Computed values

With PBEsol, quasi-harmonic to first order, we obtain for Zr5Tl3Sn in No. 193 a direction-averaged linear CTE at 300 K from PBEsol of 11.5 ppm/K, an average linear thermal expansion coefficient from 300 to 1000 K calculated with PBEsol of 11.9 ppm/K, a thermodynamic Gruneisen parameter γth from PBEsol at T = 300 K of 1.90 and an αV BT (300 K, PBEsol) of 3.55 MPa/K.
With PBEsol, quasi-harmonic to first order, we obtain for Re2Co21B6 in No. 225 a direction-averaged linear CTE at 300 K from PBEsol of 7.7 ppm/K, an average linear thermal expansion coefficient from 300 to 1000 K calculated with PBEsol of 8.8 ppm/K, a thermodynamic Gruneisen parameter γth from PBEsol at T = 300 K of 1.74 and an αV BT (300 K, PBEsol) of 6.52 MPa/K.
With PBEsol, quasi-harmonic to first order, we obtain for CoPS in No. 29 a direction-averaged linear CTE at 300 K from PBEsol of 6.7 ppm/K, an average linear thermal expansion coefficient from 300 to 1000 K calculated with PBEsol of 7.8 ppm/K, a thermodynamic Gruneisen parameter γth from PBEsol at T = 300 K of 1.34 and an αV BT (300 K, PBEsol) of 3.52 MPa/K.
With PBEsol, quasi-harmonic to first order, we obtain for NaMg4Tl4Pb in No. 83 a direction-averaged linear CTE at 300 K from PBEsol of 29.1 ppm/K, a thermodynamic Gruneisen parameter γth from PBEsol at T = 300 K of 1.81 and an αV BT (300 K, PBEsol) of 3.00 MPa/K.
With PBEsol, quasi-harmonic to first order, we obtain for Rh4Pt2Al7 in No. 166 a direction-averaged linear CTE at 300 K from PBEsol of 9.1 ppm/K, an average linear thermal expansion coefficient from 300 to 1000 K calculated with PBEsol of 9.9 ppm/K, a thermodynamic Gruneisen parameter γth from PBEsol at T = 300 K of 1.93 and an αV BT (300 K, PBEsol) of 5.07 MPa/K.
Calculations on PrPd2Hg4Tl3 in No. 38 with PBEsol, quasi-harmonic to first order yield a direction-averaged linear CTE at 300 K from PBEsol of 22.9 ppm/K, a thermodynamic Gruneisen parameter γth from PBEsol at T = 300 K of 2.38 and an αV BT (300 K, PBEsol) of 4.41 MPa/K.
Calculations on LaRu6Pd2Ga8 in No. 139 with PBEsol, quasi-harmonic to first order yield a direction-averaged linear CTE at 300 K from PBEsol of 10.6 ppm/K, an average linear thermal expansion coefficient from 300 to 1000 K calculated with PBEsol of 11.1 ppm/K, a thermodynamic Gruneisen parameter γth from PBEsol at T = 300 K of 2.00 and an αV BT (300 K, PBEsol) of 5.29 MPa/K.